DFT results

Within r²SCAN shifted to the HSE06 gap + SOC, RaBiBS4 in C2/m is found to have a n(0) of 2.52, an electronic dielectric constant of 6.35, an optical constant n at 589 nm of 2.78, a double refraction at long wavelengths of 0.447, a birefringence Δn at 589 nm of 0.709 and a direct-transition absorption onset at α = 1 × 10⁴ cm⁻¹ of 2.69 eV.

C14H18Br2HgN2 in No. 2 was studied in r²SCAN+rVV10 shifted to the HSE06 gap, where its n(0) equals 1.77, its electronic dielectric constant equals 3.12, its optical constant n at 589 nm equals 1.81, its double refraction at long wavelengths equals 0.256, its birefringence Δn at 589 nm equals 0.287 and its Abbe coefficient equals 26.

Within r²SCAN+U shifted to the HSE06 gap, FeP2TeO8 in No. 2 is found to have a n(0) of 1.77, an electronic dielectric constant of 3.14, an optical constant n at 589 nm of 1.81, a double refraction at long wavelengths of 0.109, a birefringence Δn at 589 nm of 0.121 and an Abbe coefficient of 30.

ZnPt3O6 in Cmmm was studied in r²SCAN shifted to the HSE06 gap, where its n(0) equals 3.06, its electronic dielectric constant equals 9.36, its optical constant n at 589 nm equals 3.01, its double refraction at long wavelengths equals 0.468, its birefringence Δn at 589 nm equals 0.542 and its direct-transition absorption onset at α = 1 × 10⁴ cm⁻¹ equals 1.38 eV.